Crystal  Space group  Method  Remark  Result
ReRuP  Pnma  r2SCAN  -  cell volume V (Z = 4) 158.5 Å³; volume per atom 13.21 Å³
Nb₂CN  R3̄m  PBEsol  -  cell volume V (hexagonal axes) 129.9 Å³; number of atoms in the cell 12
NbAu₃  Pmmn  HSE06  -  cell volume V 137.9 Å³; number of formula units Z 2; volume per atom 17.23 Å³
wurtzite cadmium telluride  -  r2SCAN  -  cell volume V 141.1 Å³; number of formula units Z 2
AlB₄N₅  I4̄  TM  -  cell volume V (20 atoms) 133.6 Å³; volume per atom 6.680 Å³
LiLaTe2  R-3m  LDA  -  cell volume V (hexagonal axes) 354.1 Å³; number of formula units Z 3
Ba₂LuAuO₆  Fm3̄m  r2SCAN  -  cell volume V 576.0 Å³; number of atoms in the cell 40; volume per atom 14.40 Å³
Al₆Se₅S  P3m1  r²SCAN+D3(BJ)  -  cell volume V 291.5 Å³; number of formula units Z 1; volume per atom 24.29 Å³
LiMgCuAl  F4̄3m  r2SCAN  -  cell volume V 233.9 Å³; number of formula units Z 4
V₆AlSb  Pm3̄  PBEsol  -  cell volume V 111.8 Å³; number of atoms in the cell 8
CoCuAl₃  R3m  r2SCAN  doubtful  cell volume V (hexagonal axes) 207.0 Å³; number of formula units Z 3; volume per atom 13.80 Å³
CdZnTe₂  I4̄2d  PET-MAD-S 1.6 (machine-learned potential)  -  cell volume V 506.4 Å³; number of formula units Z 4
3C-SiC  F-43m  PBEsol  -  cell volume V 82.70 Å³; number of atoms in the cell 8
Ga6PAs4Sb  P3m1  PBEsol  -  cell volume V 277.8 Å³; number of atoms in the cell 12
Sc₃InN₄  Cmmm  MS1  -  cell volume V (16 atoms) 189.9 Å³
CsCl-type YRh  -  r2SCAN  -  cell volume V 40.05 Å³; number of atoms in the cell 2
KAuS  Cmcm  HSE06  -  cell volume V (Z = 4) 348.5 Å³
HfTaO4  I41md  HSE06  -  cell volume V (Z = 4) 291.9 Å³
Nb₂W₃Mo₆  C2/m  r2SCAN  -  cell volume V 353.8 Å³; number of atoms in the cell 22
ErNi₄As₂  P4₂/mnm  PBE  -  cell volume V 195.7 Å³; number of formula units Z 2
zinc titanium nitride (ZnTiN₂)  R3̄m  r2SCAN  -  cell volume V (hexagonal axes, Z = 3) 117.6 Å³; volume per atom 9.800 Å³
LaAgO₂  R3̄m  MACE-MPA-0 (machine-learned potential)  -  cell volume V (hexagonal axes) 240.5 Å³; number of atoms in the cell 12
SrAgSn3  I4mm  r²SCAN+rVV10  -  cell volume V (Z = 2) 276.4 Å³
Ag2MnSe3S  Pmn21  r²SCAN+rVV10  -  cell volume V 317.7 Å³; number of formula units Z 2
Na2MgSnSi4O12  P2/c  r2SCAN  -  cell volume V (Z = 2) 442.8 Å³
CaMg2Pt2  I4/mmm  PET-OMat-S (machine-learned potential)  -  cell volume V (10 atoms) 209.6 Å³; volume per atom 20.96 Å³
ZnGeN2  P-6m2  PBEsol+D3(BJ)  -  cell volume V (Z = 1) 49.31 Å³
BeSiP₂  I4̄2d  MS0  -  cell volume V 266.0 Å³; number of atoms in the cell 16
Sr₄Pd₃Sn  Pmm2  PET-OMat-S (machine-learned potential)  -  cell volume V 241.2 Å³; number of atoms in the cell 8
Zr5WZn2  I4/mmm  PBEsol  -  cell volume V 301.3 Å³; number of atoms in the cell 16
MoZr2TiSi8  Amm2  PET-OMAD-S (machine-learned potential)  -  cell volume V (Z = 2) 360.2 Å³
SnPb₃Te₄  R3m  r2SCAN  -  cell volume V (hexagonal axes) 830.8 Å³; number of formula units Z 3; volume per atom 34.62 Å³